| Crystal | Symmetry | Method | Result |
|---|---|---|---|
| Pb2TeSe | P4/mmm | DFT-PBE | volume of the conventional unit cell 131.4 Å³; number of atoms in the cell 4 |
| Hf2BiH2 | P-3m1 | rev-vdW-DF2 | volume of the conventional unit cell 74.20 Å³; number of formula units Z 1 |
| SrBiO3 | C2/m | DFT (LDA) | volume of the conventional unit cell (20 atoms) 308.5 Å³; volume per atom 15.43 Å³ |
| NbWO5 | I4mm | CHGNet 0.3.0 (machine-learned potential) | volume of the conventional unit cell (Z = 2) 264.9 Å³ |